monoclinic C8H8Cl2CoN4S2 (space group No. 15); r2SCAN+rVV10; total magnetic moment: 3.0 μB/formula unit
orthorhombic InAl2Co4Mn (space group No. 47); DFT-LDA (remark: another spin order may be lower); total magnetic moment: 4.65 μB/formula unit